Computed values

Crystal; Space group; System; Theory; Remark; Result; experiment
amorphous La0.7Ga0.3O1.5 on GaN; -; -; dielectric-dependent PBE0; a learned potential made the glass; computed Eg of the dielectric 5.306 eV; -
LaRu3Ga2; P6/mmm; -; r²SCAN; -; "bare conduction-electron plasma energy Ep 5.36 eV; lowest of the three principal unscreened plasma energies 4.43 eV; first (lowest) plasmon energy 14.17 eV; plasmonic FOM (−Re ε/Im ε) at 633 nm 0.45; solar absorptance αs (opaque) 34 %; daylight transmission at 10 nm thickness 29 %"; -
PbS; Cmcm; -; r2SCAN+rVV10; -; magnetization M 0.0 μ_B/atom; -
PaSiO4F; C2/m; -; r²SCAN; -; "electric field gradient Vzz at Pa 16.0 ×10²¹ V/m²; ηQ(Pa) 0.45; electric field gradient Vzz at Si 1.94 ×10²¹ V/m²; ηQ(Si) 0.50; electric field gradient Vzz at F 4.47 ×10²¹ V/m²; ηQ(F) 0.17"; -
Ti₃SiC₂; P6₃/mmc; -; r²SCAN; -; "fraction of the positive contribution to thermal expansion canceled by modes with negative Grüneisen parameters at 300 K (r2SCAN) 0.00 %; αV/3 at 300 K (r2SCAN, full QHA) 7.3 ×10⁻⁶ K⁻¹"; linear thermal expansion coefficient 9 10⁻⁶/K
Nb₆EuCs₂Br₁₈; R3̄; -; r2SCAN+rVV10; -; "elastic constant C11 43.2 GPa; elastic constant C12 13.9 GPa; elastic constant C13 15.7 GPa; elastic constant C33 47.1 GPa; elastic constant C44 15.7 GPa; elastic constant C14 -1.8 GPa"; -
Pt₂RhFe; P4/mmm; -; r²SCAN; -; "average Bader charge of Fe 0.81 e; average Bader charge of Rh 0.18 e; average Bader charge of Pt -0.49 e"; -
Ba3Sc4O9; R-3m; -; r2SCAN with HSE06 band edges; -; "p-type limit of EF − EV 0.77 eV; n-type Fermi-level limit below the conduction band edge 0.20 eV"; -
Al₂GaBP₄; P3m1; biaxially strained by +1.5% in the (0001) plane, cell otherwise fixed; r²SCAN; -; "strain energy Es 5.698 meV per atom; average in-plane stress (tensile positive) 3.274 GPa"; -
beta-MoSi₂; -; -; GGA-PBEsol; -; minimum optical phonon frequency ω_min at the Γ point (imaginary modes negative) 193.4 cm⁻¹; -
(131)-oriented Ga₂CoSm surface; Cmmm; -; RPBE; -; "RPBE adsorption energy of H -0.43 eV; RPBE adsorption energy of S -1.99 eV; hydrogen adsorption energy minus sulfur adsorption energy calculated with the RPBE functional 1.56 eV"; -
SrHBr; P4/nmm; -; r²SCAN; -; "unsigned quadrupole coupling constant (QCC) of H 0.0013 MHz; highest ν_NQR(H) 0.001 MHz; electric field gradient Vzz at Br -1.77 ×10²¹ V/m²; ηQ(Br) 0.00; unsigned quadrupole coupling constant (QCC) of Br 13.2 MHz; highest ν_NQR(Br) 6.62 MHz"; -